Simulation summary

With r2SCAN, from the optical spectrum, we obtain for Y2BiO2 (I4/mmm) a plasma energy of the free electrons of 4.81 eV.

With r2SCAN+rVV10, from the optical spectrum, we obtain for SnSbAs (P4/nmm) a plasma energy of the free electrons of 7.49 eV.

With r2SCAN, from the optical spectrum, we obtain for intermetallic Cu2In3Sn (Fmm2, #42) a plasma energy of the free electrons of 7.57 eV.

With r2SCAN, from the optical spectrum, we obtain for Co25Ni4 (I-43m) a plasma energy of the free electrons of 5.06 eV.

With r2SCAN, from the optical spectrum, we obtain for Pd6CuTe (palladium copper telluride) (C2/m, #12) a plasma energy of the free electrons of 3.78 eV.

Calculations on intermetallic Hf3Ti (P63/mmc, #194) (wavelength: 633, thickness: 10) with r2SCAN, from the optical spectrum yield a plasma energy of the free electrons of 3.87 eV.

Calculations on Ga26O3N21 (Pm, #6) (wavelength: 555, thickness: 200) with r2SCAN, from the optical spectrum yield a plasma energy of the free electrons of 2.02 eV.

Calculations on intermetallic Li4PdAu3 (Im-3m, #229) with r2SCAN, from the optical spectrum yield a plasma energy of the free electrons of 6.80 eV.

With r2SCAN, from the optical spectrum, we obtain for antiperovskite tetramanganese nitride a plasma energy of the free electrons of 3.26 eV.

With r2SCAN+rVV10, from the optical spectrum, we obtain for Pt2GaSb (platinum gallium antimonide) (Pmn21, #31) a plasma energy of the free electrons of 4.19 eV.